La2Ni2GeAs (space group P-6m2) by DFT (r2SCAN) → elastic stiffness constant C$_{11}$ 157 GPa, elastic stiffness constant C$_{12}$ 91.7 GPa, elastic stiffness constant C$_{13}$ 62.9 GPa, elastic stiffness constant C$_{33}$ 140 GPa, elastic stiffness constant C$_{44}$ 44.0 GPa
RhMo$_{2}$B$_{2}$ (space group Immm, No. 71) by DFT (r2SCAN) → elastic stiffness constant C$_{44}$ 106 GPa, elastic stiffness constant C$_{55}$ 217 GPa, elastic stiffness constant C$_{66}$ 207 GPa
ZrPd (space group Cmcm) by DFT (r2SCAN) → elastic stiffness constant C$_{44}$ 74.9 GPa, elastic stiffness constant C$_{55}$ 68.6 GPa, elastic stiffness constant C$_{66}$ 9.0 GPa
γ-LiBO$_{2}$ by DFT (r2SCAN) → elastic stiffness constant C$_{11}$ 344 GPa, elastic stiffness constant C$_{12}$ 42.2 GPa, elastic stiffness constant C$_{13}$ 135 GPa, elastic stiffness constant C$_{33}$ 241 GPa, elastic stiffness constant C$_{44}$ 174 GPa, elastic stiffness constant C$_{66}$ 108 GPa
Y$_{6}$Sb$_{2}$PTe$_{3}$ (space group C2/m, No. 12) by r2SCAN+rVV10 → elastic stiffness constant C$_{46}$ -10.2 GPa
Pd$_{5}$Se (space group Cmmm, No. 65) by DFT (r2SCAN) → elastic stiffness constant C$_{44}$ 30.1 GPa, elastic stiffness constant C$_{55}$ 4.2 GPa, elastic stiffness constant C$_{66}$ 52.6 GPa
Bi$_{4}$PtPd (space group P2$_{1}$/c, No. 14) by r2SCAN+rVV10 → elastic stiffness constant C$_{11}$ 140 GPa, elastic stiffness constant C$_{12}$ 64.1 GPa, elastic stiffness constant C$_{13}$ 64.8 GPa, elastic stiffness constant C$_{22}$ 141 GPa, elastic stiffness constant C$_{23}$ 65.4 GPa, elastic stiffness constant C$_{33}$ 141 GPa
ZrNb (space group Pmmn) by DFT (r2SCAN) → elastic stiffness constant C$_{44}$ 31.9 GPa, elastic stiffness constant C$_{55}$ 15.6 GPa, elastic stiffness constant C$_{66}$ 35.3 GPa
RuSr$_{2}$O$_{5}$ (space group Pnma, No. 62) by DFT (r2SCAN) → elastic stiffness constant C$_{44}$ 50.4 GPa, elastic stiffness constant C$_{55}$ 50.9 GPa, elastic stiffness constant C$_{66}$ 39.9 GPa
Zn$_{11}$MgCa (space group C2/m, No. 12) by DFT (r2SCAN) → elastic stiffness constant C$_{44}$ 61.8 GPa, elastic stiffness constant C$_{55}$ 47.8 GPa, elastic stiffness constant C$_{66}$ 42.5 GPa, elastic stiffness constant C$_{15}$ 4.0 GPa, elastic stiffness constant C$_{25}$ -4.9 GPa, elastic stiffness constant C$_{35}$ -0.9 GPa
Ga2TeS2 (space group Cc) by r2SCAN+rVV10 → elastic stiffness constant C$_{11}$ 65.6 GPa, elastic stiffness constant C$_{12}$ 16.7 GPa, elastic stiffness constant C$_{13}$ 15.1 GPa, elastic stiffness constant C$_{22}$ 40.1 GPa, elastic stiffness constant C$_{23}$ 26.0 GPa, elastic stiffness constant C$_{33}$ 92.1 GPa
Ag$_{3}$MgBa$_{4}$ (space group Pmm2, No. 25) by DFT (r2SCAN) → elastic stiffness constant C$_{44}$ 9.6 GPa, elastic stiffness constant C$_{55}$ 10.6 GPa, elastic stiffness constant C$_{66}$ 11.1 GPa
AgAl2Se4 (space group I-4) by r2SCAN+rVV10 → elastic stiffness constant C$_{16}$ -5.1 GPa
Ca4Y3ScSe8 (space group R-3m) by DFT (r2SCAN) → elastic stiffness constant C$_{11}$ 121 GPa, elastic stiffness constant C$_{12}$ 32.2 GPa, elastic stiffness constant C$_{13}$ 45.9 GPa, elastic stiffness constant C$_{33}$ 108 GPa, elastic stiffness constant C$_{44}$ 56.8 GPa, elastic stiffness constant C$_{14}$ -19.3 GPa
HgCa$_{2}$O$_{2}$Br$_{2}$ (space group C2/m, No. 12) by DFT (r2SCAN) → elastic stiffness constant C$_{46}$ 7.0 GPa
Hg$_{3}$Te$_{2}$Se (space group Imm2, No. 44) by r2SCAN+rVV10 → elastic stiffness constant C$_{11}$ 68.4 GPa, elastic stiffness constant C$_{12}$ 28.3 GPa, elastic stiffness constant C$_{13}$ 41.4 GPa, elastic stiffness constant C$_{22}$ 68.5 GPa, elastic stiffness constant C$_{23}$ 41.4 GPa, elastic stiffness constant C$_{33}$ 55.0 GPa